Calculated properties

crystal & symmetry & theory & result \\
\hline
AgRhPuO6 & C2/c & r²SCAN & N(E_F) with SOC 0.35 per eV per atom \\
MnRuIr6 & P-6m2 & r²SCAN & N(E_F) with SOC 0.86 per eV per atom; cohesive energy E_c including the spin-orbit interaction 6.09 eV per atom \\
Ca2Mg3Ir2 & C2/m & r²SCAN & N(E_F) with SOC 0.41 per eV per atom; cohesive energy E_c including the spin-orbit interaction 3.50 eV per atom \\
K2PaWO6 & Fm-3m & r²SCAN & N(E_F) with SOC 0.41 per eV per atom \\
Cu2HgGeTe2S2 & Fmm2 & r²SCAN & N(E_F) with SOC 0.008 per eV per atom \\
Ta3Fe8Pt & R3m & r²SCAN & N(E_F) with SOC 0.72 per eV per atom; cohesive energy E_c including the spin-orbit interaction 5.53 eV per atom \\
Ca2ScHfAs4 & P2/m & r²SCAN & N(E_F) with SOC 0.28 per eV per atom \\
BaSrHg4 & P6/mmm & r²SCAN & N(E_F) with SOC 0.73 per eV per atom \\
YIr2Ga5 & Immm & r²SCAN & N(E_F) with SOC 0.36 per eV per atom \\
TiWMoMn & F-43m & r²SCAN & N(E_F) with SOC 0.54 per eV per atom \\
Li5PtO5 & C2/m & r²SCAN & N(E_F) with SOC 0.26 per eV per atom; cohesive energy E_c including the spin-orbit interaction 4.09 eV per atom \\
Ca4PtAgAu2 & R-3m & r²SCAN & N(E_F) with SOC 0.65 per eV per atom \\